{"formula": "barium platinum sulfide BaPt2S3", "sg": "P4_12_12, #92", "xc": "r2SCAN", "ΔHf [eV/atom]": -1.17}
{"formula": "yttrium bismuth oxide Y2BiO5", "sg": "P2_1/c, #14", "xc": "r²SCAN+rVV10", "ΔHf [eV/atom]": -2.82}
{"formula": "chromium cobalt arsenide Cr3CoAs4", "sg": "P2/m, #10", "xc": "r2SCAN", "ΔHf [eV/atom]": -0.32}
{"formula": "lithium cerium bromide Li2CeBr6", "sg": "P-31m, #162", "xc": "r²SCAN+rVV10", "ΔHf [eV/atom]": -1.75}